Simulation summary

When the Cu 2p core level of BaCu3InS4 (Ama2) (reference: copper, in space group 225) is calculated with r2SCAN, the EB measured from E_VBM is 932.54 eV, the core-electron binding energy shift (ΔCEBE) is -0.16 eV, the core-level shift in the initial-state approximation is -1.29 eV and the final-state contribution to the CLS is 1.13 eV.
We ran r2SCAN on the Ga 2p core level of CuAu-ordered Ga2SbAs (P-4m2) (reference: gallium, in space group 64) and found that its EB measured from E_VBM is 1116.83 eV, its core-electron binding energy shift (ΔCEBE) is 0.43 eV, its core-level shift in the initial-state approximation is -0.02 eV and its final-state contribution to the CLS is 0.45 eV.